First-principles data

Compound  Space group  Case  Functional  Remark  Substitution energy [eV]
tetragonal In9Mg2Sr  P4/mmm  Li_{Mg} center, 1/8 substitution  r2SCAN meta-GGA  doubtful  -0.5
tetragonal Al11Ti5  P4mm  Pb_{Al} center (site 7 of 7), 1/22 substitution  DFT (PBEsol)  -  1.5